DFT results

1. Ca<sub>3</sub>Pd<sub>6</sub>Al<sub>2</sub> [Im-3m, cubic]: r2SCAN bulk modulus K 87 GPa
2. Zr6IrCo [I4/mmm]: MACE-MPA-0 (machine-learned potential) bulk modulus K 121 GPa
3. MgZnRh<sub>2</sub>N<sub>2</sub> [P4/mmm, tetragonal]: HSE06 bulk modulus K 164 GPa
4. BaMg3O4 [Pm-3m]: vdW-DF2 bulk modulus K 98 GPa
5. C<sub>14</sub>H<sub>18</sub>CuN<sub>4</sub>O<sub>14</sub> [P-1, triclinic]: r²SCAN+rVV10 bulk modulus K 16 GPa
6. CuMg<sub>2</sub>GaTe<sub>4</sub> [I-42m, tetragonal]: r²SCAN+rVV10 bulk modulus K 46 GPa
7. Hg<sub>2</sub>Zn<sub>4</sub>SeTe<sub>5</sub> [P3m1, trigonal]: MACE-MPA-0 (machine-learned potential) bulk modulus K 43 GPa
8. Ti2GeO6 [Pbcn]: r2SCAN bulk modulus K 243 GPa
9. Y<sub>13</sub>Co<sub>2</sub> [P-1, triclinic]: r2SCAN bulk modulus K 39 GPa
10. BaWAs<sub>3</sub> [C2/m, monoclinic]: PBEsol bulk modulus K 44 GPa
11. LiCa<sub>2</sub>CeSeS<sub>3</sub> [Amm2, orthorhombic]: r2SCAN bulk modulus K 50 GPa
12. KYMgBr<sub>6</sub> [P-31c, trigonal]: r²SCAN+rVV10 bulk modulus K 18 GPa
13. HfZr<sub>3</sub>C<sub>2</sub> [R-3m, rhombohedral]: r2SCAN bulk modulus K 138 GPa
14. Ti<sub>2</sub>PdCu<sub>2</sub>Zn<sub>2</sub> [R-3m, rhombohedral]: r2SCAN bulk modulus K 140 GPa
15. Li2BaAu [R3m]: r²SCAN+rVV10 bulk modulus K 26 GPa
16. La<sub>3</sub>AlSe<sub>6</sub> [Cmc2<sub>1</sub>, orthorhombic]: r²SCAN+rVV10 bulk modulus K 54 GPa
17. PmSe [P63/mmc]: r²SCAN+rVV10 bulk modulus K 80 GPa
18. AcHg<sub>2</sub>O [P4/nmm, tetragonal]: r2SCAN bulk modulus K 55 GPa
19. MgCrO<sub>3</sub> [Cmcm, orthorhombic]: SevenNet-0 (machine-learned potential) bulk modulus K 95 GPa
20. Sc<sub>3</sub>RuSi<sub>3</sub> [Pnma, orthorhombic]: r2SCAN bulk modulus K 127 GPa
21. AgAuO<sub>2</sub> [P2<sub>1</sub>/c, monoclinic]: r2SCAN bulk modulus K 79 GPa
22. BaSr<sub>2</sub>PdO<sub>5</sub> [Immm, orthorhombic]: r2SCAN bulk modulus K 111 GPa
23. ZnMo<sub>2</sub>O<sub>7</sub> [P2<sub>1</sub>, monoclinic]: r2SCAN bulk modulus K 15 GPa
24. HfTa3CN3 [P3m1]: SevenNet-l3i5 (machine-learned potential) bulk modulus K 330 GPa
25. Ag<sub>2</sub>ZnBr<sub>4</sub> [P-42m, tetragonal]: r2SCAN bulk modulus K 16 GPa
26. Ti2N2F [I4/mmm]: r2SCAN bulk modulus K 223 GPa
27. Bi<sub>8</sub>MoAs<sub>7</sub>S<sub>24</sub> [P1, triclinic]: r²SCAN+rVV10 bulk modulus K 25 GPa
28. SnSb<sub>3</sub> [R-3m, rhombohedral]: r²SCAN+rVV10 bulk modulus K 34 GPa
29. Ta<sub>3</sub>O<sub>8</sub> [Pmma, orthorhombic]: r2SCAN bulk modulus K 190 GPa
30. Tl-2234 (Tl<sub>2</sub>Ba<sub>2</sub>Ca<sub>3</sub>Cu<sub>4</sub>O<sub>12</sub>) [I4/mmm, tetragonal]: r2SCAN bulk modulus K 107 GPa
31. KCuPO4·H2O [P21/c]: r²SCAN+U bulk modulus K 33 GPa
32. BiTa<sub>3</sub>O<sub>9</sub> [P2<sub>1</sub>/m, monoclinic]: r2SCAN bulk modulus K 120 GPa